{"compound": "Pd2Cu3Zn", "space_group": "C2/m, no. 12", "method": "r2SCAN", "mean imaginary dielectric constant ε₂ due to interband transitions at wavelengths of 800 to 2500 nm": 38}